Calculated properties

We ran DD-RSH-CAM on an O interstitial in cerussite (lead carbonate) (remark: further charges may be stable) and found that its (+2/0) transition level above the valence band is 1.65 eV, its (+2/0) transition level below the conduction band is 4.26 eV, its (0/−2) transition level above the valence band is 2.70 eV and its (0/−2) transition level below the conduction band is 3.21 eV.

When an O vacancy in corundum-type Ta₂Mg₄O₉ (Wyck. 6f, x/a = 0.29, y/b = 0, z/c = 0.25) is calculated with DD-RSH-CAM (remark: further charges may be stable), the (+2/+1) double donor level above the valence band is 4.61 eV, the (+2/+1) double donor level below the conduction band is 3.25 eV, the (+1/0) donor level above the valence band is 5.06 eV and the (+1/0) donor level below the conduction band is 2.81 eV.